Pm2SiO4Se [Pbcm]
functional: DFT (r2SCAN)
cell volume V: 482.9 Å³
number of atoms in the cell: 32

gallium(III) chloride [C2/m, no. 12]
functional: r²SCAN-L
cell volume V: 475.8 Å³
number of formula units Z: 4

EuHgPb [P63mc, no. 186]
functional: hybrid DFT (HSE06)
cell volume V: 178.7 Å³
number of formula units Z: 2
volume per atom: 29.78 Å³

B6BrK3O10 [R3m, no. 160]
functional: DFT (r2SCAN)
cell volume V (hexagonal axes, Z = 3): 784.2 Å³
volume per atom: 13.07 Å³